First-principles data

Task: estimate the r2SCAN+rVV10 result for zircon-type HoCrO₄.
Answer: ρ 6.04 g/cm³ and energy relative to the most stable decomposition products 7 meV per atom

Task: estimate the HSE06 with spin–orbit coupling result for hole transport in GaTaO₄ in Cmmm, #65.
Answer: maximum power factor per unit relaxation time (PF/τ) at 300 K 5.3 ×10¹⁰ W/(m K² s), maximum power factor per unit relaxation time (PF/τ) at 600 K 16 ×10¹⁰ W/(m K² s) and maximum power factor per unit relaxation time (PF/τ) at 900 K 36 ×10¹⁰ W/(m K² s)

Q: What does G0W0+BSE give for BeH2 in I-42d (-2.4% uniaxial strain along [100])?
A: The binding energy E_b of the lowest-energy direct exciton is 0.856 eV, the energy of the first bright exciton is 7.989 eV and the refractive index n at 589 nm with electron-hole interaction is 1.805.
Measurements on unstrained BeH2 (phase not stated) find a refractive index of 1.648 (at 589 nm).

Q: What does r²SCAN give for SrPtGe₃ in I4mm, #107?
A: The rms thermal displacement of Sr atoms parallel to c at 298 K is 0.093 Å, the rms displacement of Sr perpendicular to c at 298 K is 0.097 Å, the rms thermal displacement of Pt atoms parallel to c at 298 K is 0.077 Å, the rms displacement of Pt perpendicular to c at 298 K is 0.079 Å, the rms thermal displacement of Ge atoms parallel to c at 298 K is 0.084 Å and the rms displacement of Ge perpendicular to c at 298 K is 0.092 Å.

Q: What does LDA give for C₂BiO₃ in C2/m, #12 (remark: doubtful: it relaxed to a cell whose proportions differ from the given one's by over 8%)?
A: The frequency of the lowest Γ-point optical mode (negative values denote imaginary frequencies) is 31.59 cm⁻¹.

Task: estimate the r²SCAN result for CoNi2 in I4/mmm.
Answer: spectral reflectance R(λ) at 450 nm 66 %, spectral reflectance R(λ) at 550 nm 65 %, spectral reflectance R(λ) at 633 nm 65 % and spectral reflectance R(λ) at 650 nm 65 %

Task: estimate the r2SCAN+rVV10 shifted to the HSE06 gap result for C₁₇H₁₃ClO₆ in P1̄, #2.
Answer: energy at which direct absorption first reaches 1 per micrometre 4.97 eV, calculated energy difference ΔE (absorption onset minus band gap) 0.04 eV, energy at which direct absorption first reaches 10 per micrometre 5.38 eV, α at 589 nm (direct transitions only) 0.00 per μm and limiting efficiency of a 0.5-micrometre-thick solar cell based on the direct absorption spectrum 0.0 %

Q: What does r2SCAN+U give for CuTiTeO6 in C2/c?
A: The number of electrons in occupied 3d states per Cu atom is 9.2, the barycentre of the filled part of the Cu 3d band referenced to the valence band edge E_v is -3.32 eV, the number of electrons in occupied 3d states per Ti atom is 1.9, the barycentre of the filled part of the Ti 3d band referenced to the valence band edge E_v is -3.15 eV, the number of electrons in occupied 5s states per Te atom is 0.7 and the barycentre of the filled part of the Te 5s band referenced to the valence band edge E_v is -9.39 eV.

Task: estimate the r²SCAN result for roquesite (CuInS₂).
Answer: compressive thermal stress along a per unit temperature rise in a fixed cell at 300 K 1.9 MPa/K, thermal pressure coefficient along the b axis at 300 K 1.9 MPa/K and compressive thermal stress along c per unit temperature rise in a fixed cell at 300 K 2.0 MPa/K

Q: What does r2SCAN+U give for Mg₃₀FeSnO₃₂ in P4/mmm, #123?
A: The hole eff. mass (ab plane) is 48 m_e and the hole effective mass along the c axis is 1.0 m_e.

Q: What does HSE give for AgScTe₂ in P4̄2₁m, #113?
A: The calculated minimum direct band gap is 1.06 eV, the ρ is 6.33 g/cm³ and the energy relative to the most stable decomposition products is 27 meV per atom.

Q: What does r²SCAN give for gittinsite (CaZrSi₂O₇)?
A: The refractive index for light polarized at θ = 17° from z and φ = 180° from x is 1.753, the index of refraction for b-polarized light is 1.790 and the refractive index for light polarized at θ = 73° from z and φ = 0° from x is 1.799.
As measured, it has a refractive index of 1.736 (gittinsite, at 589 nm).

Task: estimate the HSE result for Ba₂ZrMnO₆ in Fm3̄m, #225 (remark: not the ground state; without LO-TO splitting).
Answer: highest phonon wavenumber at q = 0 (without LO–TO splitting) 763 cm⁻¹

Task: estimate the WC result for TaRu in P4/mmm, #123.
Answer: spectral reflectance at 589 nm 52.57 %, refractive index at 589 nm 4.329, extinction coefficient at 589 nm 2.847, refractive index at 193 nm 1.231 and extinction coefficient at 193 nm 3.147

Task: estimate the r2SCAN+rVV10 result for NiCoSnS₄ in P1, #1.
Answer: enthalpy of formation -0.4 eV per atom

Q: What does r2SCAN+rVV10 give for a Rh₂P(110)/Sr₃As₄(010) stack (remark: this method failed a lab check: work of separation)?
A: The separation work is 1.55 J/m^2.